DFT results

According to SevenNet-0 (machine-learned potential), BrCl8Cs3P2 (space group #12) has a unit-cell volume of 1029 Å³, a number of atoms in the cell of 28 and a volume per atom of 36.75 Å³.
At the DFT (PBEsol) level, chalcopyrite As2GeMg shows a unit-cell volume (16 atoms) of 394.8 Å³.
At the DFT (r2SCAN) level, K2NiF4-type F4Rb2Zn shows a unit-cell volume (14 atoms) of 233.4 Å³ and a volume per atom of 16.67 Å³.
According to DFT (PBEsol), AsCs2PZr (space group #71) (remark: doubtful: it relaxed to a cell whose proportions differ from the given one's by over 8%) has a unit-cell volume of 362.2 Å³ and a number of formula units Z of 2.